First-principles data

compound & space group & theory & remark & result \\
\hline
(H$_3$O)UO$_2$(PO$_4$) & P2$_1$/c & r²SCAN+rVV10 & - & cell volume V 617.8 Å³; number of atoms in the cell 48; volume per atom 12.87 Å³ \\
Nb$_3$Cr & Fm-3m & r²SCAN+SOC & - & cell volume V 260.8 Å³; number of atoms in the cell 16 \\
FeB-type YPt & - & r²SCAN & - & cell volume V (Z = 4) 176.5 Å³; volume per atom 22.06 Å³ \\
B$_2$Co$_2$Tb & I4/mmm & PBEsol & not the ground state & cell volume V 112.8 Å³; number of formula units Z 2 \\
monoclinic nickel diphosphide & - & vdW-DF-cx & - & cell volume V (Z = 4) 173.4 Å³ \\
Rb2MnBrCl5 & I4mm & r²SCAN+U+rVV10 & - & cell volume V (Z = 2) 479.7 Å³; volume per atom 26.65 Å³ \\
GeSc2S2Te2 & Pmm2 & PBEsol & - & cell volume V (Z = 2) 339.1 Å³ \\
AgLa$_3$S$_7$Sn & P6$_3$ & r²SCAN+rVV10 & - & cell volume V 566.4 Å³; number of formula units Z 2; volume per atom 23.60 Å³ \\
CaLaAsTe & R3m & LDA & - & cell volume V (hexagonal axes, Z = 3) 348.8 Å³ \\
LaAuO$_2$ & R-3m & r²SCAN & - & cell volume V (hexagonal axes) 232.7 Å³; number of atoms in the cell 12; volume per atom 19.39 Å³ \\
HgAl2S4 & Fd-3m & PBE & - & cell volume V (Z = 8) 1124 Å³ \\
BeB$_2$O$_4$ & I-4 & HSE06 & - & cell volume V (14 atoms) 96.32 Å³ \\
SrAg$_2$ZrSn$_2$ & R3m & MACE-MPA-0 (machine-learned potential) & - & cell volume V (hexagonal axes, 18 atoms) 467.6 Å³; volume per atom 25.98 Å³ \\
Al4Sb3As & R-3m & PBEsol & - & cell volume V (hexagonal axes) 521.9 Å³; number of formula units Z 3; volume per atom 21.74 Å³ \\
Sc$_6$FeCoAg$_4$ & Amm2 & SevenNet-0 (machine-learned potential) & - & cell volume V (24 atoms) 447.5 Å³ \\
MgAg$_5$Zn$_2$ & I4/mmm & r²SCAN & - & cell volume V 264.8 Å³; number of atoms in the cell 16 \\